First-principles data

## Ga2AgNaO4 [No. 82]
r2SCAN meta-GGA results
energy above hull: 49 meV/atom
cohesive energy: 4.32 eV/atom
density: 5.24 g/cm³